DFT results

β-PbO2 (P42/mnm); HSE06 with spin-orbit coupling; band gap by HSE06 with spin-orbit coupling: 0.03 eV; inversion energy by HSE06 (negative if inverted): 0.17 eV